γ′-GaSe | r2SCAN and r2SCAN+rVV10 | electronic dielectric constant: 6.84 | ε$_0$ − ε$_∞$: 2.21 | refraction index: 2.61 | refractive index anisotropy (Δn): 0.304 | sub-bandgap reflectance: 0.200 | electronic contribution to the polarizability: 7.76 Å³ per formula unit [measured: GaSe (P-6m2): size of the birefringence = 0.34; GaSe (phase not stated): electronic permittivity = 7.443 (high frequency), refractive index = 2.75 (single crystal, at 1547 nm)]
AgSnVO$_5$ in C2/c | r²SCAN (remark: has imaginary modes) | electronic dielectric constant: 4.41 | refraction index: 2.10 | refractive index anisotropy (Δn): 0.126 | sub-bandgap reflectance: 0.126 | electronic contribution to the polarizability: 13.7 Å³ per formula unit | maximum polar LO phonon wavenumber: 915 1/cm
InNb$_3$(PO$_4$)$_6$ in R3 | HSE | electronic dielectric constant: 3.06 | refraction index: 1.75 | refractive index anisotropy (Δn): 0.030 | sub-bandgap reflectance: 0.074 | electronic contribution to the polarizability: 47.4 Å³ per formula unit
AgSeF$_5$ in Cc | r²SCAN | electronic dielectric constant: 2.64 | refraction index: 1.62 | refractive index anisotropy (Δn): 0.142 | sub-bandgap reflectance: 0.057 | electronic contribution to the polarizability: 8.51 Å³ per formula unit | maximum polar LO phonon wavenumber: 686 1/cm
TiMnPtAl in F$\bar{4}$3m | HSE | electronic dielectric constant: 19.5 | refraction index: 4.42 | refractive index anisotropy (Δn): 0.000 | sub-bandgap reflectance: 0.398 | electronic contribution to the polarizability: 11.2 Å³ per formula unit
RbSbB$_2$O$_6$ in Cc | HSE | electronic dielectric constant: 2.81 | refraction index: 1.68 | refractive index anisotropy (Δn): 0.085 | sub-bandgap reflectance: 0.064 | electronic contribution to the polarizability: 11.5 Å³ per formula unit